LiCuMnSnO4 (I-4)
functional: r2SCAN+U
unit cell volume (Z = 2): 205.1 Å³
volume per atom: 12.82 Å³